DFT results

At the HLE16 level, Y2Ga4ScAlN8 in Amm2 shows an onset of the high-absorption region (α ≥ 10/μm) of 4.030 eV, a power reflection coefficient at 589 nm of 17.82 %, a n at 589 nm of 2.461, a k (589 nm) of 0.000, a n at 193 nm of 2.401 and a k (193 nm) of 1.889.